Computed values

PET-MAD-S 1.6 (machine-learned potential) gives monoclinic Cd₂Hg₂Mg₃ZnSe₈ (Cm) a unit-cell volume (32 atoms) of 872.0 Å³. hybrid DFT (HSE06) gives orthorhombic Zr₅Cd (Cmmm) a unit-cell volume of 272.8 Å³ and a number of atoms in the cell of 12. r2SCAN+D4 gives wurtzite-stannite Cu₂MgSiS₄ a unit-cell volume of 294.6 Å³ and a number of formula units Z of 2. DFT-PBEsol gives trigonal In₄B₄N₄AsP₃ (P3m1) a unit-cell volume (16 atoms) of 223.5 Å³.